Computed values

Q: What does r2SCAN give for ZrTi2C3 (P-3m1)?
A: The absolute value of the nuclear quadrupole coupling constant of titanium is 0.809 MHz and the highest Ti NQR frequency is 0.173 MHz.